Calculated properties

Q: What does r2SCAN+rVV10 give for rhombohedral Sb4Te3 (space group No. 166)?
A: The imaginary part of the interband dielectric function at 0.5 eV is 30, the imaginary part of the interband dielectric function at 0.75 eV is 32, the imaginary part of the interband dielectric function at 1 eV is 38, the imaginary part of the interband dielectric function at 1.25 eV is 49, the imaginary part of the interband dielectric function at 1.5 eV is 60 and the imaginary part of the interband dielectric function at 2 eV is 54.

Q: What does r²SCAN give for orthorhombic SrCu2Al3 (space group No. 63)?
A: The imaginary part of the interband dielectric function at 0.5 eV is 36, the imaginary part of the interband dielectric function at 0.75 eV is 22, the imaginary part of the interband dielectric function at 1 eV is 26, the imaginary part of the interband dielectric function at 1.25 eV is 34, the imaginary part of the interband dielectric function at 1.5 eV is 32 and the imaginary part of the interband dielectric function at 2 eV is 26.

Q: What does r²SCAN give for V2W2Mo5 (space group P-1)?
A: The imaginary part of the interband dielectric function at 0.5 eV is 48, the imaginary part of the interband dielectric function at 0.75 eV is 36, the imaginary part of the interband dielectric function at 1 eV is 40, the imaginary part of the interband dielectric function at 1.25 eV is 38, the imaginary part of the interband dielectric function at 1.5 eV is 35 and the imaginary part of the interband dielectric function at 2 eV is 26.

Task: estimate the r²SCAN result for tetragonal SrRuSn4 (space group No. 140).
Answer: imaginary part of the interband dielectric function at 0.5 eV 16, imaginary part of the interband dielectric function at 0.75 eV 26, imaginary part of the interband dielectric function at 1 eV 24, imaginary part of the interband dielectric function at 1.25 eV 23, imaginary part of the interband dielectric function at 1.5 eV 24 and imaginary part of the interband dielectric function at 2 eV 12

Q: What does r²SCAN give for hexagonal Ca2CuGe3 (space group No. 191)?
A: The imaginary part of the interband dielectric function at 0.5 eV is 11, the imaginary part of the interband dielectric function at 0.75 eV is 17, the imaginary part of the interband dielectric function at 1 eV is 11, the imaginary part of the interband dielectric function at 1.25 eV is 7.4, the imaginary part of the interband dielectric function at 1.5 eV is 7.1 and the imaginary part of the interband dielectric function at 2 eV is 15.

Task: estimate the r²SCAN result for tetragonal TiNi2Pd (space group No. 123).
Answer: imaginary part of the interband dielectric function at 0.5 eV 0.76, imaginary part of the interband dielectric function at 0.75 eV 8.0, imaginary part of the interband dielectric function at 1 eV 27, imaginary part of the interband dielectric function at 1.25 eV 48, imaginary part of the interband dielectric function at 1.5 eV 49 and imaginary part of the interband dielectric function at 2 eV 43

Q: What does r²SCAN give for rhombohedral Zr2GaC (space group No. 160)?
A: The imaginary part of the interband dielectric function at 3 eV is 13 and the imaginary part of the interband dielectric function at 5 eV is 11.

Q: What does r²SCAN give for orthorhombic TaNb12In3 (space group No. 47)?
A: The imaginary part of the interband dielectric function at 3 eV is 18 and the imaginary part of the interband dielectric function at 5 eV is 10.

Q: What does r²SCAN give for cubic MgRh2Ge (space group No. 225)?
A: The imaginary part of the interband dielectric function at 3 eV is 13 and the imaginary part of the interband dielectric function at 5 eV is 7.6.

Task: estimate the r²SCAN result for orthorhombic BaAgGe (space group No. 51).
Answer: imaginary part of the interband dielectric function at 0.5 eV 16, imaginary part of the interband dielectric function at 0.75 eV 17, imaginary part of the interband dielectric function at 1 eV 10, imaginary part of the interband dielectric function at 1.25 eV 13, imaginary part of the interband dielectric function at 1.5 eV 11 and imaginary part of the interband dielectric function at 2 eV 10

Task: estimate the r²SCAN result for Pd3Cu2Au4 (space group C2/m).
Answer: imaginary part of the interband dielectric function at 0.5 eV 30, imaginary part of the interband dielectric function at 0.75 eV 16, imaginary part of the interband dielectric function at 1 eV 20, imaginary part of the interband dielectric function at 1.25 eV 22, imaginary part of the interband dielectric function at 1.5 eV 21 and imaginary part of the interband dielectric function at 2 eV 15

Q: What does r²SCAN give for tetragonal Ba2Pd4PtSn3 (space group No. 115)?
A: The imaginary part of the interband dielectric function at 0.5 eV is 68, the imaginary part of the interband dielectric function at 0.75 eV is 38, the imaginary part of the interband dielectric function at 1 eV is 23, the imaginary part of the interband dielectric function at 1.25 eV is 16, the imaginary part of the interband dielectric function at 1.5 eV is 13 and the imaginary part of the interband dielectric function at 2 eV is 12.